Computed values

crystal; symmetry; system; functional; remark; result
rhombohedral thallium iodate; R3m, rhombohedral; free holes; r2SCAN + SOC; -; "Seebeck coefficient α for a doping density of 1e+18/cm³ at 900 K 736 uV/K; Seebeck coefficient α for a doping density of 1e+19/cm³ at 900 K 538 uV/K; Seebeck coefficient α for a doping density of 1e+20/cm³ at 900 K 344 uV/K; Seebeck coefficient α for a doping density of 1e+21/cm³ at 900 K 179 uV/K"
monoclinic K3AlO3; C2/m, monoclinic; n-type conduction; HSE06 + SOC; -; "Seebeck coefficient α for a doping density of 1e+18/cm³ at 900 K -535 uV/K; Seebeck coefficient α for a doping density of 1e+19/cm³ at 900 K -338 uV/K; Seebeck coefficient α for a doping density of 1e+20/cm³ at 900 K -156 uV/K"
monoclinic Cs2SiSe4; C2/m, monoclinic; n-type conduction; r2SCAN + SOC; -; "Seebeck coefficient α for a doping density of 1e+18/cm³ at 900 K -704 uV/K; Seebeck coefficient α for a doping density of 1e+19/cm³ at 900 K -506 uV/K; Seebeck coefficient α for a doping density of 1e+20/cm³ at 900 K -307 uV/K; Seebeck coefficient α for a doping density of 1e+21/cm³ at 900 K -105 uV/K"
orthorhombic PbSn3Te4; Cmmm, orthorhombic; free holes; r2SCAN + SOC; The undoped crystal's own electrons and holes change the coefficient by 10 μV/K or more up to 10¹⁸ per cm³ at 300 K, up to 10¹⁹ at 600 K and up to 10²⁰ at 900 K, and the second set's often at heavier doping and lower temperature too. Those values hang on the gap, and on giving electrons and holes the same relaxation time. r2SCAN usually makes a gap too narrow. HSE06 gives these bands a gap of 0.05 eV; "Seebeck coefficient α for a doping density of 1e+18/cm³ at 900 K 72 uV/K; Seebeck coefficient α for a doping density of 1e+19/cm³ at 900 K 112 uV/K; Seebeck coefficient α for a doping density of 1e+20/cm³ at 900 K 210 uV/K; Seebeck coefficient α for a doping density of 1e+21/cm³ at 900 K 93 uV/K"
tetragonal Zr3GeO8; I-42m, tetragonal; n-type conduction; HSE06 + SOC; -; "Seebeck coefficient α for a doping density of 1e+18/cm³ at 900 K -812 uV/K; Seebeck coefficient α for a doping density of 1e+19/cm³ at 900 K -614 uV/K; Seebeck coefficient α for a doping density of 1e+20/cm³ at 900 K -416 uV/K; Seebeck coefficient α for a doping density of 1e+21/cm³ at 900 K -224 uV/K"
Zr3Sn2S8; C2/m; electrons; HSE06 + SOC; -; "Seebeck coefficient α for a doping density of 1e+18/cm³ at 900 K -577 uV/K; Seebeck coefficient α for a doping density of 1e+19/cm³ at 900 K -460 uV/K; Seebeck coefficient α for a doping density of 1e+20/cm³ at 900 K -272 uV/K; Seebeck coefficient α for a doping density of 1e+21/cm³ at 900 K -118 uV/K"
triclinic Cu2InAlSe2S2; P1, triclinic; n-type conduction; r2SCAN + SOC; The undoped crystal's own electrons and holes change the coefficient by 10 μV/K or more up to 10¹⁸ per cm³ at 900 K, and the second set's often at heavier doping and lower temperature too. Those values hang on the gap, and on giving electrons and holes the same relaxation time. r2SCAN usually makes a gap too narrow. HSE06 gives these bands a gap of 1.71 eV; "Seebeck coefficient α for a doping density of 1e+18/cm³ at 900 K -403 uV/K; Seebeck coefficient α for a doping density of 1e+19/cm³ at 900 K -225 uV/K; Seebeck coefficient α for a doping density of 1e+20/cm³ at 900 K -89 uV/K"
orthorhombic lutetium tritelluride; Cmcm, orthorhombic; n-type conduction; r2SCAN + SOC; The undoped crystal's own electrons and holes change the coefficient by 10 μV/K or more up to 10²¹ per cm³ at 300 K, up to 10²¹ at 600 K and up to 10²¹ at 900 K, and the second set's often at heavier doping and lower temperature too. Those values hang on the overlap, and on giving electrons and holes the same relaxation time. r2SCAN can close a real gap; "Seebeck coefficient α for a doping density of 1e+18/cm³ at 900 K -10 uV/K; Seebeck coefficient α for a doping density of 1e+19/cm³ at 900 K -10 uV/K; Seebeck coefficient α for a doping density of 1e+20/cm³ at 900 K -10 uV/K; Seebeck coefficient α for a doping density of 1e+21/cm³ at 900 K -7 uV/K"
tetragonal MgGa2SnN4; I-42m, tetragonal; free holes; HSE06 + SOC; -; "Seebeck coefficient α for a doping density of 1e+18/cm³ at 900 K 791 uV/K; Seebeck coefficient α for a doping density of 1e+19/cm³ at 900 K 593 uV/K; Seebeck coefficient α for a doping density of 1e+20/cm³ at 900 K 396 uV/K; Seebeck coefficient α for a doping density of 1e+21/cm³ at 900 K 206 uV/K"
NaLi3Si6; Pnma; holes; HSE06 + SOC; -; "Seebeck coefficient α for a doping density of 1e+19/cm³ at 900 K 190 uV/K; Seebeck coefficient α for a doping density of 1e+20/cm³ at 900 K 173 uV/K; Seebeck coefficient α for a doping density of 1e+21/cm³ at 900 K 53 uV/K"
orthorhombic C4H7ClN2Na2O4S; Imma, orthorhombic; free holes; r2SCAN + SOC; -; "Seebeck coefficient α for a doping density of 1e+18/cm³ at 900 K 732 uV/K; Seebeck coefficient α for a doping density of 1e+19/cm³ at 900 K 533 uV/K; Seebeck coefficient α for a doping density of 1e+20/cm³ at 900 K 334 uV/K; Seebeck coefficient α for a doping density of 1e+21/cm³ at 900 K 131 uV/K"
tetragonal LiBaZr2F11; I4/m, tetragonal; n-type conduction; HSE06 + SOC; The electrons are so heavy that they may hop rather than move in bands, which the calculation assumes; "Seebeck coefficient α for a doping density of 1e+18/cm³ at 900 K -885 uV/K; Seebeck coefficient α for a doping density of 1e+19/cm³ at 900 K -686 uV/K; Seebeck coefficient α for a doping density of 1e+20/cm³ at 900 K -488 uV/K; Seebeck coefficient α for a doping density of 1e+21/cm³ at 900 K -292 uV/K"